First-principles data

[r2SCAN meta-GGA] H4LaY (space group P4/nmm): unit cell volume (12 atoms) = 160.3 Å³
[r2SCAN meta-GGA] Pd2CuAg (space group P4/mmm): volume of the conventional unit cell (Z = 1) = 58.60 Å³